{"formula": "Ti3Co7B2", "sg": "R-3m", "xc": "DFT (PBE)", "total spin moment per formula unit [μB]": 0.00}
{"formula": "TaI2BrF6", "sg": "P1", "xc": "r2SCAN+D4", "total magnetic moment [μB/formula unit]": 0.00}
{"formula": "K2Yb7", "sg": "P-3m1", "xc": "r2SCAN+rVV10", "net magnetic moment [μB/formula unit]": 0.60}
{"formula": "KAg4In8", "sg": "I4/mmm", "xc": "DFT (r2SCAN)", "total spin moment per formula unit [μB]": 0.00}
{"formula": "VMo2PtSe8", "sg": "P2/m", "xc": "BEEF-vdW", "remark": "another spin order may be lower", "net moment [μB/formula unit]": 1.25}
{"formula": "Bi2IrTe5", "sg": "P-3m1", "xc": "r2SCAN+rVV10", "M_tot [μB per formula unit]": 0.00}
{"formula": "Na2MnUN4", "sg": "P2/m", "xc": "DFT (r2SCAN)", "magnetic moment [μB/formula unit]": 0.00}
{"formula": "Na2Sc3Te4", "sg": "P-3m1", "xc": "r2SCAN+rVV10", "magnetic moment [μB per formula unit]": 0.00}
{"formula": "Sr2Cu3Co2N3", "sg": "Pmmm", "xc": "DFT (r2SCAN)", "remark": "the magnetic order is undecided", "net moment per formula unit [μB]": 0.46}
{"formula": "PdCoNi2", "sg": "F-43m", "xc": "DFT (PBE)", "remark": "another spin order may be lower", "magnetic moment [μB per formula unit]": 3.47}
{"formula": "NaLaCu2P2", "sg": "P-3m1", "xc": "DFT (r2SCAN)", "total magnetic moment [μB/formula unit]": 0.00}
{"formula": "TaV2Pd9", "sg": "P-3m1", "xc": "DFT (PBEsol)", "remark": "another spin order may be lower", "magnetic moment per formula unit [μB]": 3.53}